DFT results

## C30H24N6 (space group P-1, no. 2)
r2SCAN+rVV10 results
volume of the conventional unit cell (Z = 1): 616.2 Å³

## NiCoAs2 (space group Pnnm, no. 58)
GGA-PBE results
unit cell volume (Z = 2): 113.0 Å³
volume per atom: 14.12 Å³

## In5P2As3 (space group I-4m2, no. 119)
r2SCAN-L results
volume of the unit cell: 550.6 Å³
number of formula units Z: 2

## ZnCd2S3 (space group Imm2, no. 44)
r2SCAN+rVV10 results
unit cell volume: 275.4 Å³
number of atoms in the cell: 12

## CdMnSe2 (space group R3m)
GGA-PBE results
remark: not the ground state
volume of the unit cell (hexagonal axes, 12 atoms): 332.8 Å³
volume per atom: 27.74 Å³

## Bi2ZnTiO6 (space group I4mm)
r2SCAN+U results
volume of the unit cell (Z = 2): 266.6 Å³

## rock-salt silver(I) chloride (space group Fm-3m, no. 225)
GGA-PBE results
unit cell volume: 176.7 Å³
number of formula units Z: 4

## Ga4TeSeS2 (space group R3m, no. 160)
PBE+D4 results
volume of the conventional unit cell (hexagonal axes): 575.1 Å³
number of formula units Z: 3
volume per atom: 23.96 Å³

## HfSi3C2Ge2 (space group Cm, no. 8)
PET-MAD-S 1.6 (machine-learned potential) results
cell volume V: 236.6 Å³
number of formula units Z: 2

## Pb2SiGe3 (space group P3m1, no. 156)
DFT-LDA results
conventional cell volume: 165.9 Å³
number of formula units Z: 1

## AlGaS3 (space group R3c, no. 161)
r²SCAN results
unit-cell volume (hexagonal axes, Z = 6): 529.7 Å³

## MoWO6 (space group Pmn21, no. 31)
r2SCAN+rVV10 results
unit cell volume: 196.1 Å³
number of formula units Z: 2
volume per atom: 12.26 Å³

## lithium hexafluoroarsenate (space group R-3, no. 148)
r²SCAN results
conventional cell volume (hexagonal axes, 24 atoms): 277.9 Å³

## FeGd2LiO6 (space group R-3, no. 148)
r2SCAN+U results
unit cell volume (hexagonal axes, 30 atoms): 317.4 Å³

## Si2CSn (space group Ama2)
GGA-PBEsol results
volume of the unit cell (16 atoms): 272.8 Å³
volume per atom: 17.05 Å³

## SnNaScS4 (space group Imma, no. 74)
GGA-PBEsol results
cell volume: 647.3 Å³
number of formula units Z: 4